Computed values

Crystal & Space group & Theory & Remark & Energy of mixing from In3As2Sb and In3As2P in the Imm2 structure [meV/atom] \\
\hline
monoclinic In6As4SbP & Cm & HSEsol & doubtful: it includes the strain energy of another functional's geometry & 7.928 \\